DFT results

- Mg3WN3 [Cmcm]: PBEsol cell volume 320.3 Å³, number of formula units Z 4